Calculated properties

With r²SCAN, we obtain for Th2N2S [P-3m1] a phonon free energy F_ph(50 K) of 50 meV atom⁻¹, a phonon free energy F_ph(100 K) of 47 meV atom⁻¹, a phonon free energy F_ph(200 K) of 33 meV atom⁻¹, a phonon free energy F_ph(298 K) of 11 meV atom⁻¹, a phonon free energy F_ph(600 K) of -97 meV atom⁻¹ and a phonon free energy F_ph(1000 K) of -298 meV atom⁻¹. With r2SCAN+U+rVV10, we obtain for KMgMnCl6 [C2/c] a phonon free energy F_ph(50 K) of 31 meV atom⁻¹, a phonon free energy F_ph(100 K) of 26 meV atom⁻¹, a phonon free energy F_ph(200 K) of 6 meV atom⁻¹, a phonon free energy F_ph(298 K) of -26 meV atom⁻¹, a phonon free energy F_ph(600 K) of -164 meV atom⁻¹ and a phonon free energy F_ph(1000 K) of -408 meV atom⁻¹. Calculations on Cu3O6Sc [Cmmm, orthorhombic] with r²SCAN yield a phonon free energy F_ph(50 K) of 69 meV atom⁻¹, a phonon free energy F_ph(100 K) of 68 meV atom⁻¹, a phonon free energy F_ph(200 K) of 61 meV atom⁻¹, a phonon free energy F_ph(298 K) of 47 meV atom⁻¹, a phonon free energy F_ph(600 K) of -32 meV atom⁻¹ and a phonon free energy F_ph(1000 K) of -192 meV atom⁻¹. With r2SCAN+U, we obtain for Cl6CrNa3 [P-31c, trigonal] a phonon free energy F_ph(50 K) of 31 meV atom⁻¹, a phonon free energy F_ph(100 K) of 27 meV atom⁻¹, a phonon free energy F_ph(200 K) of 7 meV atom⁻¹, a phonon free energy F_ph(298 K) of -23 meV atom⁻¹, a phonon free energy F_ph(600 K) of -159 meV atom⁻¹ and a phonon free energy F_ph(1000 K) of -399 meV atom⁻¹. Calculations on rutile-type IrO2 with r²SCAN yield a phonon free energy F_ph(50 K) of 81 meV atom⁻¹, a phonon free energy F_ph(100 K) of 80 meV atom⁻¹, a phonon free energy F_ph(200 K) of 74 meV atom⁻¹, a phonon free energy F_ph(298 K) of 61 meV atom⁻¹, a phonon free energy F_ph(600 K) of -11 meV atom⁻¹ and a phonon free energy F_ph(1000 K) of -159 meV atom⁻¹. Calculations on InSi23 [Pm-3n] with r²SCAN yield a phonon free energy F_ph(50 K) of 57 meV atom⁻¹, a phonon free energy F_ph(100 K) of 55 meV atom⁻¹, a phonon free energy F_ph(200 K) of 46 meV atom⁻¹, a phonon free energy F_ph(298 K) of 28 meV atom⁻¹, a phonon free energy F_ph(600 K) of -65 meV atom⁻¹ and a phonon free energy F_ph(1000 K) of -244 meV atom⁻¹. Calculations on MgTiIrGa [F-43m] with r²SCAN yield a phonon free energy F_ph(50 K) of 38 meV atom⁻¹, a phonon free energy F_ph(100 K) of 35 meV atom⁻¹, a phonon free energy F_ph(200 K) of 20 meV atom⁻¹, a phonon free energy F_ph(298 K) of -6 meV atom⁻¹, a phonon free energy F_ph(600 K) of -127 meV atom⁻¹ and a phonon free energy F_ph(1000 K) of -345 meV atom⁻¹. Calculations on LiAuS [Fddd] with r²SCAN yield a phonon free energy F_ph(50 K) of 35 meV atom⁻¹, a phonon free energy F_ph(100 K) of 29 meV atom⁻¹, a phonon free energy F_ph(200 K) of 8 meV atom⁻¹, a phonon free energy F_ph(298 K) of -24 meV atom⁻¹, a phonon free energy F_ph(600 K) of -162 meV atom⁻¹ and a phonon free energy F_ph(1000 K) of -405 meV atom⁻¹.